With r²SCAN+rVV10, we obtain for KGdTe4 in P4/nbm a molar heat capacity at constant volume at 50 K of 82.8 J/(mol K), a molar heat capacity at constant volume at 100 K of 125.4 J/(mol K), a molar heat capacity at constant volume at 200 K of 142.8 J/(mol K), a molar heat capacity at constant volume at 298 K of 146.4 J/(mol K), a molar heat capacity at constant volume at 600 K of 148.8 J/(mol K) and a molar heat capacity at constant volume at 1000 K of 149.4 J/(mol K).
Calculations on ordered Mg0.5Zn0.5O in R-3m with DFT (r2SCAN) yield a molar heat capacity at constant volume at 50 K of 3.6 J/(mol K), a molar heat capacity at constant volume at 100 K of 14.0 J/(mol K), a molar heat capacity at constant volume at 200 K of 31.4 J/(mol K), a molar heat capacity at constant volume at 298 K of 39.6 J/(mol K), a molar heat capacity at constant volume at 600 K of 47.0 J/(mol K) and a molar heat capacity at constant volume at 1000 K of 48.8 J/(mol K).
With r²SCAN+rVV10, we obtain for Ba3TiS5 in I4/mcm a molar heat capacity at constant volume at 50 K of 83.7 J/(mol K), a molar heat capacity at constant volume at 100 K of 147.6 J/(mol K), a molar heat capacity at constant volume at 200 K of 191.7 J/(mol K), a molar heat capacity at constant volume at 298 K of 207.0 J/(mol K), a molar heat capacity at constant volume at 600 K of 219.6 J/(mol K) and a molar heat capacity at constant volume at 1000 K of 222.3 J/(mol K).
With DFT (r2SCAN), we obtain for Ba2AgScO4 in P4/mmm a molar heat capacity at constant volume at 50 K of 52.0 J/(mol K), a molar heat capacity at constant volume at 100 K of 100.8 J/(mol K), a molar heat capacity at constant volume at 200 K of 149.6 J/(mol K), a molar heat capacity at constant volume at 298 K of 171.2 J/(mol K), a molar heat capacity at constant volume at 600 K of 191.2 J/(mol K) and a molar heat capacity at constant volume at 1000 K of 196.0 J/(mol K).